DFT results

Calculations on TaHf2S2Se4 (No. 8) with r2SCAN+D3(BJ) yield a unit cell volume (18 atoms) of 415.1 Å³ and a volume per atom of 23.06 Å³.

With r²SCAN, we obtain for RbBa7Zr8O24 (No. 221) a unit cell volume of 596.0 Å³ and a number of atoms in the cell of 40.

With r2SCAN+rVV10, we obtain for Sb2TeS5 (No. 59) a unit cell volume of 424.2 Å³, a number of formula units Z of 2 and a volume per atom of 26.51 Å³.

With r²SCAN, we obtain for ScMnPt4 (F-43m) a conventional cell volume (24 atoms) of 409.7 Å³ and a volume per atom of 17.07 Å³.

With PBE, we obtain for FeNiO2 (No. 123) a cell volume V of 39.08 Å³ and a number of formula units Z of 1.

With rMS-RPBEl, we obtain for Ta2Hf5 (No. 139) a unit cell volume of 292.1 Å³ and a number of formula units Z of 2.

Calculations on Cd2HfNbO6 (R3) with HSE06 yield a conventional cell volume (hexagonal axes) of 943.2 Å³ and a number of atoms in the cell of 60.

Calculations on Ga5AlN4As2 (No. 8) with PBEsol yield a unit cell volume (24 atoms) of 342.5 Å³ and a volume per atom of 14.27 Å³.

With r2SCAN+rVV10, we obtain for lautite (CuAsS) a unit cell volume (12 atoms) of 228.1 Å³ and a volume per atom of 19.01 Å³.

Calculations on In6As3SbP2 (No. 157) with PBEsol yield a unit-cell volume of 337.8 Å³, a number of atoms in the cell of 12 and a volume per atom of 28.15 Å³.

Calculations on PdNiGeSi (No. 31) with MACE-MPA-0 (machine-learned potential) yield a volume of the conventional unit cell of 114.2 Å³, a number of atoms in the cell of 8 and a volume per atom of 14.27 Å³.

With PBEsol, we obtain for Hf5Ti2N3 (No. 166) a unit cell volume (hexagonal axes) of 447.9 Å³ and a number of atoms in the cell of 30.